{"formula": "HfZr2Pt2NiAl3", "sg": "Imm2", "xc": "SevenNet-l3i5 (machine-learned potential)", "remark": "doubtful: the cells may differ in a second way, such as a distortion that only some of them made, so their differences needn't come from the stated change", "total energy with respect to the Amm2-ordered phase [meV per atom]": -1.990}
{"formula": "bixbyite indium oxide", "sg": "Ia3̄, #206", "case": "Mg-F pair (Mg_In–Fᵢ)", "xc": "HSE06", "remark": "Mg_In–F_i can rearrange into a lower defect", "charge-state transition level (2-/1-) referenced to the VBM [eV]": 1.69, "charge-state transition level (2-/1-) under the CBM [eV]": 0.91}
{"formula": "ordered LiIn₀.₅Al₀.₅", "sg": "R3̄m, #166", "xc": "r²SCAN", "shear modulus of elasticity [GPa]": 33, "Young modulus [GPa]": 80}
{"formula": "Nb₂Rb₃S₁₁", "sg": "C2/c, #15", "xc": "PET-OMAD-S (machine-learned potential)", "min. optical phonon freq. at Γ (imag. as negative) [cm^-1]": 22.31}
{"formula": "2H-silicon carbide", "sg": "P6₃mc, #186", "case": "temperature: 300", "xc": "Boltzmann equation in r2SCAN+rVV10", "average κ_lat (r2SCAN+vdW, 300 K) [W/mK]": 492.0, "300 K lattice thermal conductivity (LTC) in the lowest-κ direction from r2SCAN Boltzmann transport calculations [W/mK]": 442.88, "κL,max/κL,min at room temperature (r2SCAN, BTE)": 1.17, "mean relative phonon linewidth at room temperature (BTE, r2SCAN) [%]": 0.13, "r2SCAN BTE coherent share of κ_lat at room temperature [%]": 0.01, "observed": "SiC (4H, P63mc): thermal conductivity = 4.9 W/(cm K) (300 K)"}
{"formula": "Pb₂RbCsSb₂", "sg": "P3m1, #156", "xc": "r2SCAN+rVV10", "Vzz(Cs) [×10²¹ V/m²]": -6.42, "electric field gradient asymmetry η at the cesium nucleus": 0.00, "magnitude of e²qQ/h at the Cs site [MHz]": 0.533, "highest Cs NQR frequency [MHz]": 0.114, "Vzz(Rb) [×10²¹ V/m²]": -1.82, "electric field gradient asymmetry η at the rubidium nucleus": 0.00}
{"formula": "CuAgSiTe₃", "sg": "Cc, #9", "case": "temperature: 300, bands: hse06, carriers: holes, doping: 19", "xc": "perturbation theory (r2SCAN)", "electronic contribution to the dielectric constant as entered in AMSET": 12.9}
{"formula": "BiAgKCl₆", "sg": "C2, #5", "xc": "r2SCAN+rVV10", "hole effective mass mh* at 16° to the [101] axis [mₑ]": 11, "effective mass of holes in the b direction [mₑ]": 12}
{"formula": "Mo₄ThNa₄O₁₆", "sg": "I4₁/a, #88", "xc": "r2SCAN shifted to the HSE06 gap", "RI at 589 nm (polarization ⊥ c)": 1.93, "c-axis refractive index at 589 nm": 1.92}
{"formula": "ZnBeTe₂", "sg": "I4̄2d, #122", "xc": "PBEsol", "min. optical phonon freq. at Γ (imag. as negative) [cm^-1]": 66.05, "average electronic part of the relative permittivity": 8.272, "direction-averaged lattice contribution to the thermal conductivity at room temperature [W/mK]": 16.78, "κph(300 K) perpendicular to the c axis [W/mK]": 16.95, "c-axis lattice thermal conductivity at room temperature [W/mK]": 16.45, "isotropic average of the lattice thermal conductivity tensor at room temperature in the absence of isotopic disorder [W/mK]": 17.70}
{"formula": "Bi₂Ba₂O₅", "sg": "P2₁/c, #14", "xc": "r2SCAN+D4", "electron effective mass m* [mₑ]": 0.59}
{"formula": "Pd₅B₂", "sg": "C2/c, #15", "xc": "r²SCAN", "interband part of Im ε(ω) at a photon energy of 0.5 eV": 76, "interband part of Im ε(ω) at a photon energy of 0.75 eV": 54, "interband part of Im ε(ω) at a photon energy of 1 eV": 36, "interband part of Im ε(ω) at a photon energy of 1.25 eV": 31, "interband part of Im ε(ω) at a photon energy of 1.5 eV": 27, "interband part of Im ε(ω) at a photon energy of 2 eV": 19}
{"formula": "LaTa2Al4", "sg": "I4/mmm", "xc": "r²SCAN", "shear modulus of elasticity [GPa]": 72.9, "Young modulus [GPa]": 181, "Poisson coefficient": 0.24, "density [g/cm^3]": 7.49, "bulk modulus under hydrostatic loading [GPa]": 117, "universal anisotropic index": 0.23}
{"formula": "Pn3̄m SiC₂N₄ (111) on a P3̄m1 HfS₂ (0001) substrate", "xc": "r2SCAN+rVV10", "interface separation energy [J m⁻²]": 0.672, "shortest film–substrate distance [angstrom]": 2.05, "interface dipole [eV]": -0.716}
{"formula": "BiSbTe₂Se", "sg": "R3m, #160", "xc": "r2SCAN+rVV10", "bulk modulus B [GPa]": 33}
{"formula": "Ac3Ta2N5S2", "sg": "I4/mmm", "xc": "r2SCAN shifted to the HSE06 gap", "long-wavelength index of refraction": 2.96, "optical permittivity ε_opt": 8.74, "refractive index at 589 nm": 3.19, "long-wavelength birefringence": 0.313, "birefringence at 589 nm": 0.284, "direct absorption onset at α = 1 μm⁻¹ [eV]": 1.34}
{"formula": "CsZnVCl6", "sg": "C2", "xc": "r2SCAN+U+rVV10", "formation enthalpy [eV atom⁻¹]": -1.63}
{"formula": "CaUSi4", "sg": "I-4m2", "case": "1 + 1 superlattice", "xc": "optB86b-vdW", "total magnetic moment per atom [μB/atom]": 0.34}
{"formula": "Lu₂O₄", "sg": "C2/m, #12", "case": "(010) surface, top layer LuO₂, then LuO₂, from the bulk band edges", "xc": "HSE06", "surface ionisation energy [eV]": 5.71}
{"formula": "ZrFeCo", "sg": "Imma", "xc": "r²SCAN", "volume [Å3/atom]": 14.4}
{"formula": "Ga₂GeTe₄", "sg": "I4̄2m, #121", "xc": "r2SCAN+rVV10", "electronic DOS at the Fermi energy [per eV per atom]": 0.091}
{"formula": "MoNaKS₄", "sg": "P2₁/m, #11", "xc": "r2SCAN+rVV10", "mean Bader charge on potassium atoms [e]": 0.85, "mean Bader charge on sodium atoms [e]": 0.88, "mean Bader charge on molybdenum atoms [e]": 1.61, "mean Bader charge on sulfur atoms [e]": -0.84}
{"formula": "BaB₂HfO₆", "sg": "R3̄, #148", "xc": "HSE06", "min. optical phonon freq. at Γ (imag. as negative) [cm^-1]": 81.40}
{"formula": "ZnPt₁₂Hf₃", "sg": "P4/mmm, #123", "xc": "r²SCAN", "Fermi-level DOS including spin-orbit effects [per eV per atom]": 0.45, "E_coh (SOC) [eV atom⁻¹]": 6.03}